Within r2SCAN, Mg<sub>2</sub>Cd<sub>2</sub>Hg<sub>2</sub>Te<sub>3</sub>S<sub>3</sub> (C2, #5) is found to have a volume of the conventional unit cell (Z = 2) of 703.5 Å³ and a volume per atom of 29.31 Å³.
Within r2SCAN+rVV10, Pb<sub>2</sub>MnO<sub>2</sub>(AsO<sub>4</sub>) (P2<sub>1</sub>/m, #11) is found to have a volume of the conventional unit cell (Z = 2) of 291.6 Å³.
Within r2SCAN+rVV10, Sr<sub>2</sub>HfTiO<sub>6</sub> (I4/m, #87) is found to have a volume of the conventional unit cell of 253.6 Å³, a number of formula units Z of 2 and a volume per atom of 12.68 Å³.
Within PET-OMAD-S (machine-learned potential), In3Ga2As5 (Imm2) is found to have a volume of the conventional unit cell of 518.9 Å³ and a number of formula units Z of 2.
Within PET-MAD-S 1.6 (machine-learned potential), TiAl2 (P2/m) is found to have a volume of the conventional unit cell (Z = 2) of 96.49 Å³ and a volume per atom of 16.08 Å³.
RuNbO<sub>4</sub> (C2/m, #12) was studied in r2SCAN, where its volume of the conventional unit cell equals 267.6 Å³ and its number of atoms in the cell equals 24.
Er3Mn6Ge2 (Im-3m) was studied in PBE, where its volume of the conventional unit cell equals 740.1 Å³ and its number of atoms in the cell equals 44.
GdGaF<sub>6</sub> (R-3, #148) was studied in r2SCAN, where its volume of the conventional unit cell (hexagonal axes, 24 atoms) equals 363.6 Å³.
Within PET-OMat-S (machine-learned potential), BeMgZn<sub>2</sub>S<sub>4</sub> (P-42m, #111) is found to have a volume of the conventional unit cell of 154.5 Å³ and a number of formula units Z of 1.
LuS (P6<sub>3</sub>/mmc, #194) was studied in PBE+D3(BJ), where its volume of the conventional unit cell equals 77.11 Å³, its number of atoms in the cell equals 4 and its volume per atom equals 19.28 Å³.
CdTe was studied in r2SCAN+D3(BJ), where its volume of the conventional unit cell (Z = 4) equals 274.6 Å³.
Nb<sub>7</sub>Pt (R-3m, #166) was studied in GFN1-xTB (tight binding), where its volume of the conventional unit cell (hexagonal axes) equals 880.8 Å³, its number of formula units Z equals 6 and its volume per atom equals 18.35 Å³.